First-principles data

We ran PET-OMat-S (machine-learned potential) on Y3ErNi4Sb4 in P-43m, #215 and found that its cell volume V (Z = 1) is 255.2 Å³.
We ran PBEsol on AgCNS in C2/c (remark: doubtful: it relaxed to a cell whose proportions differ from the given one's by over 8%) and found that its cell volume V is 552.2 Å³ and its number of atoms in the cell is 32.
We ran r2SCAN on CaMg2SbAs in P3m1, #156 and found that its cell volume V (5 atoms) is 129.3 Å³.
We ran PBEsol on SiC in Cm, #8 and found that its cell volume V (16 atoms) is 177.2 Å³ and its volume per atom is 11.08 Å³.